Calculated properties

- KPuSn2Br8 in P2/m: r²SCAN+rVV10 magnetisation μ_0M 0.14 T
- La2TaNbO8 in C2: PBE0 computed energy band gap 6.18 eV
- NiCu5Ga2 in Pbam: r²SCAN width of the hyperbolic frequency range 0.00 eV, average interband ε₂ between 800 and 2500 nm 29
- Cu2(AsO4)Cl in P2_1/m, for T = 600 K: r²SCAN median velocity of phonons carrying heat along the best-conducting direction 2.4 km/s, median relaxation time of heat-carrying phonons along the highest-κ direction 3.5 ps
- Ag3F8 (10-1) surface in P2_1/c, terminated by AgF3 over a half layer of F and Ag: r²SCAN γ_surf 0.24 J m-2
- SrAl2SnO6 in R3: mBJ conduction-band effective mass 0.47 m0
- ZnTeO3 (zinc tellurite) in Pnma: r²SCAN electron effective mass along the a axis 0.98 m0, electron effective mass along b 1.1 m0, effective electron mass in the c direction 1.2 m0
- K2NaHTe in P4/mmm: r²SCAN+rVV10 minimum sodium–hydrogen bond distance d_min 2.48 angstrom, minimum potassium–hydrogen bond distance d_min 2.61 angstrom, minimum potassium–tellurium bond distance d_min 3.60 angstrom
- Ga4SiO8 in C2/m, vacant oxygen site (VO), 4i Wyckoff site with reduced coordinates (0.35, 0, 0.54): r²SCAN with HSE06 band edges (remark: further charges may be stable) zero-phonon line (ZPL) for hole capture at q = 0 2.38 eV, Franck-Condon shift d_FC for capture of a hole by a center of charge 0 1.20 eV, average phonon energy for hole capture in charge state 0 49 meV, lower bound on the Huang–Rhys factor S for hole capture in charge state 0 24.7, classical barrier for nonradiative hole capture in charge state 0 0.29 eV, vertical emission energy for radiative hole capture by the 0 state 1.18 eV
- BaLaTcN4 in P21/m: r²SCAN shifted to the HSE06 gap refractive index along the b axis at 589 nm 2.57, principal refractive index at 589 nm (axis nearly normal to the ab plane) 2.57, n(589 nm) at 7° from the a axis 2.71
- Ca3Cu8Ga in R3m: r²SCAN intraband plasma frequency 3.56 eV, rms band velocity at the Fermi level 4.20 ×10⁵ m/s, product of electrical resistivity ρ and carrier mean free path λ 18.6 ×10⁻¹⁶ Ω m², smallest principal plasma frequency 3.35 eV, largest principal plasma frequency 3.94 eV, resistivity–mean free path product along the best axis 17.0 ×10⁻¹⁶ Ω m²
- Ba2InGaS5 in Cmc2_1, holes: r²SCAN+SOC thermopower at 300 K for a doping level of 1e+18 cm⁻³ 538 μV/K, thermopower at 300 K for a doping level of 1e+19 cm⁻³ 342 μV/K, thermopower at 300 K for a doping level of 1e+20 cm⁻³ 164 μV/K, thermopower at 300 K for a doping level of 1e+21 cm⁻³ 54 μV/K
- Li8TaNb7O24 in R3: HSE magnetic moment per atom 0.00 μ_B/atom
- CoRuS4 in P2_1/c: r²SCAN magnetisation μ_0M 0.13 T, Fermi-level spin polarization 100 %
- L12 TiNi3 in Pm-3m: PBEsol+DMFT at 600 K with a fixed double counting, paramagnetic DMFT-calculated electronic gap of the paramagnet 0.0 eV, effective mass enhancement from dynamical mean-field theory 1.18, DMFT Sommerfeld coefficient per mole of formula units 3.5 mJ/(mol K²), largest single-axis instantaneous local moment from dynamical mean-field theory 1.61 Bohr magnetons, largest dynamically screened local magnetic moment along a single axis in the paramagnetic phase (DMFT) 0.09 Bohr magnetons
- InSiTe3 in P-31m, n-type conduction: r²SCAN+SOC (remark: The undoped crystal's own electrons and holes change the coefficient by 10 μV/K or more up to 10¹⁸ per cm³ at 600 K and up to 10¹⁹ at 900 K, and the second set's often at heavier doping and lower temperature too. Those values hang on the gap, and on giving electrons and holes the same relaxation time. r2SCAN usually makes a gap too narrow. HSE06 gives these bands a gap of 0.81 eV) maximum PF/τ at 300 K 8.2 ×10¹⁰ W/(m K² s), maximum PF/τ at 600 K 26 ×10¹⁰ W/(m K² s), maximum PF/τ at 900 K 44 ×10¹⁰ W/(m K² s)
- C4H4Ag2O4S in P2_1/c: r²SCAN+SOC energy separation of the spin-split valence bands 0.00 meV, valence-band spin-splitting strength α_v 0.00 eV Å, conduction band spin-splitting energy 0.00 meV, conduction-band spin-splitting constant α 0.00 eV Å
- HfZr3O8 in P1, aluminum replacing hafnium (AlHf): r²SCAN with HSE06 band edges transition level ε(+/−) measured from the VBM 1.19 eV, transition level ε(+/−) measured down from the CBM 4.35 eV
- Y3Rh8Sn in R3m: r²SCAN mean Bader atomic volume of yttrium 14.3 Å3, mean Bader atomic volume of rhodium 18.2 Å3, mean Bader atomic volume of tin 19.8 Å3
- BaSr2SbN in P4/mmm: r²SCAN+rVV10 shear elastic modulus 37.1 GPa, Young's modulus E 88.7 GPa, Poisson coefficient 0.19, mass per unit volume 5.06 g/cc, bulk modulus B 48.2 GPa, Ranganathan–Ostoja-Starzewski anisotropy index 0.16
- AgGa3Sn in P2_1/m: r²SCAN L* 91, color coordinate a* 1, CIELAB yellow-blue coordinate b* 1, C* (CIELAB color) 1
- La2Ti2O5Se2 in C2/m, holes: r²SCAN+SOC (remark: The undoped crystal's own electrons and holes change the coefficient by 10 μV/K or more up to 10¹⁸ per cm³ at 900 K, and the second set's often at heavier doping and lower temperature too. Those values hang on the gap, and on giving electrons and holes the same relaxation time. r2SCAN usually makes a gap too narrow. HSE06 gives these bands a gap of 1.50 eV) thermopower at 900 K for a doping level of 1e+18 cm⁻³ 319 μV/K, thermopower at 900 K for a doping level of 1e+19 cm⁻³ 394 μV/K, thermopower at 900 K for a doping level of 1e+20 cm⁻³ 213 μV/K, thermopower at 900 K for a doping level of 1e+21 cm⁻³ 97 μV/K
- RuP2O7 in P-1: r²SCAN (remark: without LO-TO splitting) highest-frequency Γ mode without LO–TO splitting 1203 cm⁻¹
- Y2O3 (yttrium oxide) in Ia-3, vacancy-mediated silicon diffusion on the yttrium sublattice, bixbyite, q=-2: HSE migration barrier for 3D percolation 2.83 eV, energy of the highest saddle point for an impurity jump 2.15 eV